Computed values

Calculations on Cl2F4LiV (I4/mmm, tetragonal) with r2SCAN+rVV10 yield a basal-plane hole effective mass of 1.9 m₀ and a m*h,∥c of 1.9 m₀. With r2SCAN, we obtain for Be8Na5O11Rb (P-1, triclinic) an E_above_hull of 0.0 meV atom⁻¹, an atomization energy per atom of 5.14 eV per atom and a mass density of 2.77 g/cm3. With r2SCAN+rVV10, we obtain for 1L-WSe2/1L-HfNCl an interlayer binding energy per unit area of 14.81 meV/Å^2, a d_int of 3.521 Å and an interface dipole potential step of 0.071 eV. With r2SCAN+rVV10, we obtain for AgBr5GaLi (C2/c, monoclinic) a principal component of the electric field gradient at the gallium site of 1.50 ×10²¹ V/m², a Ga quadrupolar asymmetry parameter ηQ of 0.74, an absolute value of eQV_zz/h at the gallium nucleus of 6.21 MHz and a highest Ga NQR frequency of 3.38 MHz. With HSE06+D3(BJ), we obtain for PtSTe3Ti (P3m1, trigonal) a net spin moment of 0.04 Bohr magnetons per atom. With HSE06, we obtain for GeO4Si (Cc, monoclinic) a computed VBM–CBM gap of 6.64 eV. Calculations on SrNiIrAs2 (I-4m2) with r2SCAN yield a real part of the dielectric constant at a wavelength of 633 nm of -1.2 and an imaginary part of the dielectric function at 633 nm of 11. Calculations on holes in Na2PtC2 (P-3m1) with HSE06+SOC yield a Seebeck coefficient (1e+18 cm⁻³ doping, 300 K) of 592 μV/K, a Seebeck coefficient (1e+19 cm⁻³ doping, 300 K) of 396 μV/K, a Seebeck coefficient (1e+20 cm⁻³ doping, 300 K) of 215 μV/K and a Seebeck coefficient (1e+21 cm⁻³ doping, 300 K) of 92 μV/K. With r2SCAN+rVV10, we obtain for RaSeS2 (P-421m) an E_above_hull of 0.0 meV atom⁻¹, an atomization energy per atom of 3.89 eV per atom, a mass density of 5.67 g/cm3 and a heat of formation with spin-orbit effects included of -1.256 eV per atom. Calculations on P63/mmc PtSb(10-10) on Pm-3m BaZrO3(100) with r2SCAN+rVV10 (remark: this method failed a lab check: work of separation) yield a work of separation per unit area of 0.75 J m⁻². With BEEF-vdW, we obtain for a neutral Bi-site vacancy (site 1 of 4) in Bi8Ca4Ni3 (P-4m2, tetragonal) (30-atom simulation cell) (remark: doubtful: the cells may differ in a second way, such as a distortion that only some of them made, so their differences needn't come from the stated change) a density of states N(E) averaged over approximately EF ± 0.4 eV of 0.595 states/eV per atom. Calculations on S on F's site in BaAuSF (Cmme) with r2SCAN with HSE06 band edges (remark: further charges may be stable) yield a charge-state transition level (-1/0) under the CBM of 2.23 eV. With r2SCAN, we obtain for Li3CmBi2 (P-3m1, trigonal) a ΔHf of -0.77 eV per atom. Calculations on BiO3Sb (P21, monoclinic) with HSE06 yield a computed VBM–CBM gap of 3.05 eV. Calculations on Ti5Ni4Ir (P4/mmm) with r2SCAN yield an imaginary part of the interband dielectric function at 3 eV of 23 and an imaginary part of the interband dielectric function at 5 eV of 12. Calculations on non-crystalline GeSiS (atomic ratio Ge:Si:S = 5:20:75) with r2SCAN+D3 (remark: a learned potential made the glass) yield an E_form of -0.424 eV per atom. With r2SCAN, we obtain for Sc2Pd4CuSn (R-3m) a volume per atom of 16.4 Å^3/atom. With r2SCAN+rVV10 with HSE06 band edges, we obtain for Ga2AsP(001) [zincblende (100)] covered by CaO(100) a valence band step from Ga2AsP to CaO of -3.15 eV and a conduction band step from Ga2AsP to CaO of 0.40 eV. Calculations on BaSn2 (P-3m1, trigonal) (temperature: 300) with Boltzmann equation in PET-OMat, on a structure that the potential relaxed and DFT didn't (remark: without scattering by electrons; metallic, and in good metals electrons carry most of the heat; the lattice part leaves out scattering by electrons, so may be too high) yield a phononic thermal conductivity κph parallel to the crystallographic b axis at 300 K from the BTE with a machine learning potential (MLP) of 5.02 W/m-K and a κph ∥ c (300 K, BTE, ML potential) of 3.65 W/m-K. Calculations on Ag2GeMnTe4 (I-42m, tetragonal) with r2SCAN+rVV10 yield a net spin moment of 0.00 Bohr magnetons per atom. Calculations on AgO6UV (P21/c, monoclinic) with r2SCAN yield a 11 component of the elastic stiffness tensor in Voigt notation of 55.4 GPa, a 12 component of the elastic stiffness tensor in Voigt notation of 38.6 GPa, a 13 component of the elastic stiffness tensor in Voigt notation of 26.1 GPa, a 22 component of the elastic stiffness tensor in Voigt notation of 153 GPa, a 23 component of the elastic stiffness tensor in Voigt notation of 69.7 GPa and a 33 component of the elastic stiffness tensor in Voigt notation of 136 GPa. Calculations on non-crystalline BCN:H (10 at.% B, 56 at.% C, 8 at.% N and 26 at.% H, 2.918 g/cm3) with r2SCAN+rVV10 (remark: a learned potential made the glass) yield a Young's modulus (Y) of 580 GPa, a mean coordination of 3.78, an average bond distance of 1.510 Å, an E_form of 0.301 eV per atom and a p of 35 GPa. Calculations on a substitutionally disordered alloy of MgMo0.1W0.9O4 (P2/c, monoclinic) with HSE06 yield a computed E_gap with SO coupling of 4.53 eV, a computed minimum vertical gap between the valence and conduction bands of 4.59 eV and a computed band-gap bowing of 2.69 eV. With r2SCAN+rVV10, we obtain for an excess electron self-trapped as a small polaron in AuKSe (Cmcm, orthorhombic) an energy gain upon self-trapping of 0.01 eV, a depth of the level below the bottom of the conduction band of 1.05 eV and a distortion energy E_dist of 1.04 eV.